Simulation summary

formula & symmetry & case & functional & calculated energy band gap [eV] \\
\hline
orthorhombic LaN & No. 70 & at the lattice parameters of LaO & hybrid DFT (HSE06) & 0.00 \\